Crystal; Symmetry; Functional; Remark; Result
Sc2HfFe5Co; P-3m1; DFT (r2SCAN); -; net moment per formula unit 10.33 μB
Ni4SiO6; Pmma; r2SCAN+U; -; total spin moment per formula unit 0.00 μB
NiAg; P63/mmc; DFT (LDA); doubtful; magnetic moment per formula unit 0.09 μB
HfNCl; Pmmn; r2SCAN+D4; -; magnetic moment 0.00 μB per formula unit